When TiPd2Pt (space group P4/mmm) is calculated with r2SCAN, the average Bader volume of Ti is 9.3 Å³, the average Bader volume of Pd is 15.7 Å³ and the average Bader volume of Pt is 18.6 Å³.
We ran r²SCAN with HSE06 band edges on a Vac_P center in orthorhombic IrPTe (space group Pbca, orthorhombic) (remark: further charges may be stable) and found that its transition level ε(1+/0) measured from the VBM is 0.96 eV and its transition level ε(1+/0) measured down from the CBM is 0.57 eV.
When Pd8In2Sn (space group C2/m) is calculated with r2SCAN, the volume-normalised absorption cross-section of a small spherical particle in water over 400–700 nm is 22 μm²/μm³ and the volume-normalised absorption cross-section of a small spherical particle in water over 700–1350 nm is 5.9 μm²/μm³.
We ran HSE06 on K7BaLu2B15O30 (space group R32) and found that its calculated direct gap E_g^dir is 6.18 eV, its calculated SOC-corrected band gap is 6.14 eV and its calculated minimum direct band gap with spin-orbit coupling is 6.14 eV.
When rhombohedral Ta2Ru3Sn2 (space group R3m, rhombohedral) is calculated with r2SCAN, the valence-band hole effective mass within the ab plane is 0.92 mₑ and the effective mass of holes in the c direction is 0.44 mₑ.
We ran r2SCAN on orthorhombic ordered LaGe0.5Si1.5 (space group Imm2, orthorhombic) and found that its bare plasma frequency ω_pl is 4.78 eV, its root-mean-square Fermi velocity is 6.49 ×10⁵ m/s, its λ × ρ_0 is 15.0 ×10⁻¹⁶ Ω m², its minimum plasma frequency is 4.60 eV, its Drude plasma energy (maximum over directions) is 4.89 eV and its product of resistivity and electron mean free path along the most favourable axis is 14.3 ×10⁻¹⁶ Ω m².
We ran r²SCAN+rVV10 on monoclinic C14H12CoN4 (space group C2/c, monoclinic) and found that its electron density-of-states effective mass is 17 mₑ, its CB effective density of states at 300 K is 1.7e+21 cm^-3, its energy separation to the next conduction band of the same spin is 0.14 eV, its hole effective mass m_h* is 2.1 mₑ, its valence-band density-of-states effective mass is 2.8 mₑ and its effective density of states for holes at T = 300 K is 1.2e+20 cm^-3.
When monoclinic CsTlAgI3 (space group P21/m, monoclinic) is calculated with r²SCAN+rVV10, the principal EFG component V_zz at the Ag site is -1.45 ×10²¹ V/m² and the EFG asymmetry parameter η at the Ag site is 0.64.
When triclinic La3ZnGe (space group P-1, triclinic) is calculated with r2SCAN, the bare plasma frequency ω_pl is 1.83 eV, the root-mean-square Fermi velocity is 2.25 ×10⁵ m/s, the λ × ρ_0 is 36.1 ×10⁻¹⁶ Ω m², the minimum plasma frequency is 1.27 eV, the Drude plasma energy (maximum over directions) is 2.12 eV and the product of resistivity and electron mean free path along the most favourable axis is 28.8 ×10⁻¹⁶ Ω m².
We ran r²SCAN+rVV10 shifted to the HSE06 gap on monoclinic C12H12CuN2O6 (space group Cc, monoclinic) and found that its refractive index extrapolated to infinite wavelength is 1.67, its optical permittivity ε_opt is 2.80, its RI at 589 nm is 1.70, its Δn (long-wavelength limit) is 0.074, its optical anisotropy Δn (589 nm) is 0.081 and its Abbe number (ν_d) is 36.
We ran mBJ on rhombohedral ZrSn2N4 (space group R3m, rhombohedral) and found that its calculated VBM–CBM gap is 1.94 eV.
We ran r²SCAN+U+rVV10 on orthorhombic Na4AgVCl8 (space group Cmmm, orthorhombic) and found that its maximum spin moment within an atomic sphere is 1.80 μB.